HSE06 gives C$_{13}$H$_{18}$F$_3$NO$_4$ (No. 4) a theoretical minimum direct band gap of 5.39 eV and a theoretical fundamental gap including spin–orbit effects of 5.37 eV. r2SCAN predicts that Ni$_6$CuZn$_2$ (No. 12) has a ⟨V$_{Bader}$⟩(Ni) of 11.2 Å^3, a ⟨V$_{Bader}$⟩(Cu) of 11.1 Å^3 and a ⟨V$_{Bader}$⟩(Zn) of 10.6 Å^3. r2SCAN gives Ti$_5$S$_8$ (No. 12) an elastic stiffness constant C$_{46}$ of -7.3 GPa. r2SCAN predicts that Ti$_2$NiAs$_2$ (No. 194) has a L* of 77, a CIELAB a* of -5, a b* value of 7 and a metric chroma C*$_{ab}$ of 9.